| formula | symmetry | theory | result |
|---|---|---|---|
| BaSn(AsO4)2 | No. 12 | r2SCAN | mean Bader basin volume (Ba) 25.6 Å³; mean Bader basin volume (Sn) 9.6 Å³; mean Bader basin volume (As) 7.9 Å³; mean Bader basin volume (O) 16.1 Å³ |
| Zr2NiBi | No. 11 | r2SCAN | mean Bader basin volume (Zr) 16.3 Å³; mean Bader basin volume (Ni) 20.1 Å³; mean Bader basin volume (Bi) 30.7 Å³ |
| Sr2MnTiO6 | P4/mmm | r²SCAN+U | mean Bader basin volume (Sr) 15.0 Å³; mean Bader basin volume (Mn) 6.5 Å³; mean Bader basin volume (Ti) 6.6 Å³; mean Bader basin volume (O) 11.9 Å³ |
| TaRuRhZn | F-43m | r2SCAN | mean Bader basin volume (Ta) 12.6 Å³; mean Bader basin volume (Ru) 17.1 Å³; mean Bader basin volume (Rh) 17.1 Å³; mean Bader basin volume (Zn) 11.0 Å³ |
| SrAgGa2 | No. 63 | r2SCAN | mean Bader basin volume (Sr) 18.7 Å³; mean Bader basin volume (Ag) 24.1 Å³; mean Bader basin volume (Ga) 22.5 Å³ |
| LaSnO | No. 129 | r2SCAN | mean Bader basin volume (La) 21.2 Å³; mean Bader basin volume (Sn) 35.1 Å³; mean Bader basin volume (O) 14.1 Å³ |
| ordered Ni3Sb0.5As0.5 | No. 123 | r2SCAN | mean Bader basin volume (Ni) 10.9 Å³; mean Bader basin volume (Sb) 16.1 Å³; mean Bader basin volume (As) 14.3 Å³ |
| Rb2Cu(CO3)2 | No. 12 | r²SCAN+U | mean Bader basin volume (Rb) 26.0 Å³; mean Bader basin volume (Cu) 13.4 Å³; mean Bader basin volume (C) 3.1 Å³; mean Bader basin volume (O) 15.8 Å³ |
| NiPd2Ge4 | R-3m | r2SCAN | mean Bader basin volume (Ni) 12.3 Å³; mean Bader basin volume (Pd) 18.0 Å³; mean Bader basin volume (Ge) 16.6 Å³ |
| SrCaLa14 | P4/mmm | r2SCAN | mean Bader basin volume (Sr) 25.9 Å³; mean Bader basin volume (Ca) 20.4 Å³; mean Bader basin volume (La) 42.4 Å³ |
| Pb3CdSe4 | R-3m | r²SCAN+rVV10 | mean Bader basin volume (Pb) 25.2 Å³; mean Bader basin volume (Cd) 18.8 Å³; mean Bader basin volume (Se) 30.9 Å³ |
| C8H5BrCl3N3 | No. 11 | r²SCAN+rVV10 | mean Bader basin volume (C) 8.8 Å³; mean Bader basin volume (H) 6.4 Å³; mean Bader basin volume (N) 13.0 Å³; mean Bader basin volume (Br) 33.4 Å³; mean Bader basin volume (Cl) 29.3 Å³ |
| SrCa4(PO4)3F | P63 | r2SCAN | mean Bader basin volume (Sr) 15.5 Å³; mean Bader basin volume (Ca) 11.9 Å³; mean Bader basin volume (P) 2.8 Å³; mean Bader basin volume (O) 14.9 Å³; mean Bader basin volume (F) 17.1 Å³ |
| AgCdFeF6 | P42nm | r²SCAN+U | mean Bader basin volume (Ag) 19.5 Å³; mean Bader basin volume (Cd) 14.8 Å³; mean Bader basin volume (Fe) 7.3 Å³; mean Bader basin volume (F) 14.8 Å³ |
| Hf4PdAu | No. 123 | r2SCAN | mean Bader basin volume (Hf) 17.3 Å³; mean Bader basin volume (Pd) 22.4 Å³; mean Bader basin volume (Au) 24.6 Å³ |
| PdCu2 | No. 139 | r2SCAN | mean Bader basin volume (Pd) 15.6 Å³; mean Bader basin volume (Cu) 11.1 Å³ |